marcasite-type NiSb2(110) on monoclinic Y2Si2O7(010) by r2SCAN+rVV10 (remark: this method failed a lab check: work of separation) => work of separation 0.78 J/m²
monoclinic HfO2 (space group P21/c), Sn on Hf's site next to Ta on Hf's site by hybrid DFT (HSE06) (remark: some electrons of Sn_Hf–Ta_Hf(-3) may be the host's own; shallow levels aren't counted) => lowest stable charge -3 e
hexagonal SrPtSb (space group P-6m2) by PBEsol + SOC => superconducting gap 0.14 meV, gap spread 65 %, London penetration depth 53 nm, coherence length 670 nm, Sommerfeld coefficient with phonon enhancement 5.3 mJ/(K² mol of formula units), states of both spins at Fermi level 0.49 per eV per atom
monoclinic NiPdGe2 (space group P21/m), (011) surface plane, spin-restricted by DFT (r2SCAN) => surface energy 1.15 J/m2
monoclinic V2WO8 (space group Cm), interstitial vanadium, growth conditions most conducive to defect formation by r2SCAN with HSE06 band edges (remark: further charges may be stable) => formation energy with Fermi level at valence band top (charge +5) -9.81 eV, formation energy with Fermi level at valence band top (charge +4) -7.57 eV
monoclinic Zn3Al7 (space group C2/m) by DFT (r2SCAN) => states at the Fermi level 0.35 per eV per atom
CaNb2F12 (space group C2), holes by HSE06 + SOC (remark: The holes are so heavy that they may hop rather than move in bands, which the calculation assumes) => highest power factor over relaxation time (300 K) 3.4 ×10¹⁰ W/(m K² s), highest power factor over relaxation time (600 K) 3.9 ×10¹⁰ W/(m K² s), highest power factor over relaxation time (900 K) 4.1 ×10¹⁰ W/(m K² s)
monoclinic Rb6I3Br2Cl (space group C2/m) by r2SCAN+rVV10 shifted to the HSE06 gap => refractive index at long wavelengths 1.65, electronic permittivity 2.73, refractive index at 589 nm 1.68, birefringence at long wavelengths 0.005, birefringence at 589 nm 0.005, Abbe number 32
monoclinic Zr8O3N (space group C2/m) by DFT (r2SCAN) => field gradient Vzz (N) -0.50 ×10²¹ V/m², field gradient's asymmetry (N) 0.07, quadrupole coupling size (N) 0.247 MHz, highest NQR line (N) 0.190 MHz
tetragonal NpPd2Si2 (space group I4/mmm), (110)-plane biaxial strain: +2.4% by r2SCAN-L (remark: not the ground state) => calculated band gap 0.00 eV
cubic calcium boride (space group Pm-3m) by DFT (PBEsol) => longitudinal speed of sound in a polycrystal 10.33 km/s, transverse speed of sound in a polycrystal 5.819 km/s, elastic Debye temperature 893.4 K; vs lab value: Debye temperature 700 K (diffraction, x-ray)
ScZrTiIn (space group P4/nmm) by DFT (r2SCAN) => resistivity times mean free path along worst axis 31.8 ×10⁻¹⁶ Ω m²
AlGaSb2(001) covered by In by DFT (r2SCAN) => interface energy 0.280 J/m²
Pb2HfO6 (space group P42/mnm) by r2SCAN shifted to the HSE06 gap => refractive index at 589 nm (across c) 2.33, refractive index at 589 nm (along c) 2.41
hexagonal WN(0001) on rhombohedral RbNdO2(0001) by r2SCAN+rVV10 => shortest distance across 2.86 Å, interface dipole 5.59 eV
rhombohedral Ba3MnUS6 (space group R-3c) by r2SCAN+rVV10 => largest spin moment within a sphere 4.29 μB, best other order less best altermagnet -17 meV per magnetic atom